PET-OMat, quasi-harmonic to first order, at constant pressure (on a structure that the potential relaxed and DFT didn't) run on PrBr3 (praseodymium(III) bromide) (space group P63/m, no. 176) finished: molar heat capacity Cp at 300 K using a machine-learning force field = 101.2 J/(mol K) [measured: heat capacity = 101.7 J/(mol K) (298.15 K)]
a learned potential, quasi-harmonic to first order, at constant pressure, on a structure that the potential relaxed and DFT didn't run on KHgP (space group P63/mmc) finished: molar heat capacity Cp at 300 K using a machine-learning force field = 73.2 J/(mol K)
PET-OMat, quasi-harmonic to first order, at constant pressure (on a structure that the potential relaxed and DFT didn't) run on Ca2PdAg2Zn4 intermetallic (space group C2/m, no. 12) finished: molar heat capacity Cp at 300 K using a machine-learning force field = 226.8 J/(mol K)
PET-OMAD, quasi-harmonic to first order, at constant pressure, on a structure that the potential relaxed and DFT didn't run on YMg intermetallic (space group Pm-3m, no. 221) finished: molar heat capacity Cp at 300 K using a machine-learning force field = 48.4 J/(mol K)
a learned potential, quasi-harmonic to first order, at constant pressure, on a structure that the potential relaxed and DFT didn't run on LaB2C2 (space group P4/mbm, no. 127) finished: molar heat capacity Cp at 300 K using a machine-learning force field = 71.5 J/(mol K)
PET-OMat, quasi-harmonic to first order, at constant pressure (on a structure that the potential relaxed and DFT didn't) run on KCuMn2O6 (potassium copper manganese oxide) (space group Cmcm, no. 63) finished: molar heat capacity Cp at 300 K using a machine-learning force field = 195 J/(mol K)
PET-OMat, quasi-harmonic to first order, at constant pressure, on a structure that the potential relaxed and DFT didn't run on LuScNi2B8 (space group Amm2) finished: molar heat capacity Cp at 300 K using a machine-learning force field = 204 J/(mol K)
a learned potential, quasi-harmonic to first order, at constant pressure, on a structure that the potential relaxed and DFT didn't run on Sc3P (scandium phosphide) (space group Pnma, no. 62) finished: molar heat capacity Cp at 300 K using a machine-learning force field = 92.4 J/(mol K)
a learned potential, quasi-harmonic to first order, at constant pressure, on a structure that the potential relaxed and DFT didn't run on LaCo2B2 (lanthanum cobalt boride) (space group P21/c, no. 14) finished: molar heat capacity Cp at 300 K using a machine-learning force field = 101.5 J/(mol K)
a learned potential, quasi-harmonic to first order, at constant pressure, on a structure that the potential relaxed and DFT didn't run on MoAl3B8 (molybdenum aluminum boride) (space group Fmmm, no. 69) finished: molar heat capacity Cp at 300 K using a machine-learning force field = 192 J/(mol K)
a learned potential, quasi-harmonic to first order, at constant pressure, on a structure that the potential relaxed and DFT didn't run on Zr3Sn (space group Cmcm) finished: molar heat capacity Cp at 300 K using a machine-learning force field = 96.8 J/(mol K)
a learned potential, quasi-harmonic to first order, at constant pressure, on a structure that the potential relaxed and DFT didn't run on LiNi4In (space group F-43m) finished: molar heat capacity Cp at 300 K using a machine-learning force field = 139.8 J/(mol K)
a learned potential, quasi-harmonic to first order, at constant pressure, on a structure that the potential relaxed and DFT didn't run on Ca4NiO6 (space group R-3c) finished: molar heat capacity Cp at 300 K using a machine-learning force field = 221 J/(mol K)
a learned potential, quasi-harmonic to first order, at constant pressure, on a structure that the potential relaxed and DFT didn't run on NaPdTlIn3 intermetallic (space group Pmma, no. 51) finished: molar heat capacity Cp at 300 K using a machine-learning force field = 151.2 J/(mol K)
a learned potential, quasi-harmonic to first order, at constant pressure, on a structure that the potential relaxed and DFT didn't run on Ti6AuZn intermetallic (space group Fm-3m, no. 225) finished: molar heat capacity Cp at 300 K using a machine-learning force field = 190.4 J/(mol K)
PET-OMat, quasi-harmonic to first order, at constant pressure (on a structure that the potential relaxed and DFT didn't) run on Li2Ni5ZnAl2 intermetallic (space group R3m, no. 160) finished: molar heat capacity Cp at 300 K using a machine-learning force field = 222 J/(mol K)
PET-OMAD, quasi-harmonic to first order, at constant pressure (on a structure that the potential relaxed and DFT didn't) run on YTiTaO6 (yttrium titanium tantalate) (space group P312, no. 149) finished: molar heat capacity Cp at 300 K using a machine-learning force field = 173.7 J/(mol K)
PET-OMat, quasi-harmonic to first order, at constant pressure, on a structure that the potential relaxed and DFT didn't run on TbRe2AlC (space group Cmcm) finished: molar heat capacity Cp at 300 K using a machine-learning force field = 109.0 J/(mol K)
a learned potential, quasi-harmonic to first order, at constant pressure, on a structure that the potential relaxed and DFT didn't run on HoMgIn intermetallic (space group P-62m, no. 189) finished: molar heat capacity Cp at 300 K using a machine-learning force field = 72.9 J/(mol K)
a learned potential, quasi-harmonic to first order, at constant pressure, on a structure that the potential relaxed and DFT didn't run on Pr2MgCu2Ag4 intermetallic (space group C2/m, no. 12) finished: molar heat capacity Cp at 300 K using a machine-learning force field = 224.1 J/(mol K)
a learned potential, quasi-harmonic to first order, at constant pressure, on a structure that the potential relaxed and DFT didn't run on Pd2In3Sn intermetallic (space group Pmma, no. 51) finished: molar heat capacity Cp at 300 K using a machine-learning force field = 148.8 J/(mol K)
a learned potential, quasi-harmonic to first order, at constant pressure, on a structure that the potential relaxed and DFT didn't run on ScGa2 intermetallic (space group Imma, no. 74) finished: molar heat capacity Cp at 300 K using a machine-learning force field = 72.6 J/(mol K)
PET-MAD, quasi-harmonic to first order, at constant pressure (on a structure that the potential relaxed and DFT didn't) run on Hf6RuAl2 intermetallic (space group P-62m, no. 189) finished: molar heat capacity Cp at 300 K using a machine-learning force field = 215.1 J/(mol K)
PET-OMAD, quasi-harmonic to first order, at constant pressure, on a structure that the potential relaxed and DFT didn't run on inverse perovskite SnSr3O finished: molar heat capacity Cp at 300 K using a machine-learning force field = 122.5 J/(mol K)
PET-OMat, quasi-harmonic to first order, at constant pressure, on a structure that the potential relaxed and DFT didn't run on YZrTi2Si2 (space group P4/nmm) finished: molar heat capacity Cp at 300 K using a machine-learning force field = 138.6 J/(mol K)
a learned potential, quasi-harmonic to first order, at constant pressure, on a structure that the potential relaxed and DFT didn't run on Ir3ZnGa2 (space group P4/mmm) finished: molar heat capacity Cp at 300 K using a machine-learning force field = 144.6 J/(mol K)
a learned potential, quasi-harmonic to first order, at constant pressure, on a structure that the potential relaxed and DFT didn't run on MnCdOF2 (space group Cc, no. 9) finished: molar heat capacity Cp at 300 K using a machine-learning force field = 108.5 J/(mol K)
a learned potential, quasi-harmonic to first order, at constant pressure, on a structure that the potential relaxed and DFT didn't run on CaMgP2Se6 (space group Pc) finished: molar heat capacity Cp at 300 K using a machine-learning force field = 231 J/(mol K)
a learned potential, quasi-harmonic to first order, at constant pressure, on a structure that the potential relaxed and DFT didn't run on Zn2BaGe2O7 (space group Cmcm, no. 63) finished: molar heat capacity Cp at 300 K using a machine-learning force field = 227 J/(mol K)
a learned potential, quasi-harmonic to first order, at constant pressure, on a structure that the potential relaxed and DFT didn't run on ZrAs (zirconium monoarsenide) (space group P63/mmc, no. 194) finished: molar heat capacity Cp at 300 K using a machine-learning force field = 47.2 J/(mol K)
PET-OMAD, quasi-harmonic to first order, at constant pressure (on a structure that the potential relaxed and DFT didn't) run on AgCd (space group Pnma) finished: molar heat capacity Cp at 300 K using a machine-learning force field = 49.0 J/(mol K)
a learned potential, quasi-harmonic to first order, at constant pressure, on a structure that the potential relaxed and DFT didn't run on TiCuGa2 (space group P4/mmm) finished: molar heat capacity Cp at 300 K using a machine-learning force field = 96.0 J/(mol K)